Calculated properties

indium β-alumina (InAl11O17), hole carriers by r²SCAN with spin–orbit coupling → Seebeck coefficient (1e+18 cm⁻³ doping, 600 K) 755 uV/K, Seebeck coefficient (1e+19 cm⁻³ doping, 600 K) 556 uV/K, Seebeck coefficient (1e+20 cm⁻³ doping, 600 K) 357 uV/K, Seebeck coefficient (1e+21 cm⁻³ doping, 600 K) 153 uV/K
monoclinic SrO2 [#15], hole carriers by HSE06 with spin–orbit coupling → Seebeck coefficient (1e+18 cm⁻³ doping, 600 K) 853 uV/K, Seebeck coefficient (1e+19 cm⁻³ doping, 600 K) 655 uV/K, Seebeck coefficient (1e+20 cm⁻³ doping, 600 K) 457 uV/K, Seebeck coefficient (1e+21 cm⁻³ doping, 600 K) 262 uV/K
monoclinic Mg3Se2S [#9], hole carriers by HSE06 with spin–orbit coupling → Seebeck coefficient (1e+18 cm⁻³ doping, 600 K) 723 uV/K, Seebeck coefficient (1e+19 cm⁻³ doping, 600 K) 525 uV/K, Seebeck coefficient (1e+20 cm⁻³ doping, 600 K) 329 uV/K, Seebeck coefficient (1e+21 cm⁻³ doping, 600 K) 148 uV/K
tetragonal Ag2CuSbS4 [#121], electron transport by r²SCAN with spin–orbit coupling (remark: The undoped crystal's own electrons and holes change the coefficient by 10 μV/K or more up to 10¹⁸ per cm³ at 300 K, up to 10¹⁹ at 600 K and up to 10²⁰ at 900 K, and the second set's often at heavier doping and lower temperature too. Those values hang on the gap, and on giving electrons and holes the same relaxation time. r2SCAN usually makes a gap too narrow. HSE06 gives these bands a gap of 0.68 eV) → Seebeck coefficient (1e+18 cm⁻³ doping, 600 K) -65 uV/K, Seebeck coefficient (1e+19 cm⁻³ doping, 600 K) -109 uV/K, Seebeck coefficient (1e+20 cm⁻³ doping, 600 K) -129 uV/K
cubic ordered In0.75Al0.25As [#215], electron transport by r²SCAN with spin–orbit coupling (remark: The undoped crystal's own electrons and holes change the coefficient by 10 μV/K or more up to 10¹⁸ per cm³ at 900 K, and the second set's often at heavier doping and lower temperature too. Those values hang on the gap, and on giving electrons and holes the same relaxation time. r2SCAN usually makes a gap too narrow. HSE06 gives these bands a gap of 0.93 eV) → Seebeck coefficient (1e+18 cm⁻³ doping, 600 K) -228 uV/K, Seebeck coefficient (1e+19 cm⁻³ doping, 600 K) -88 uV/K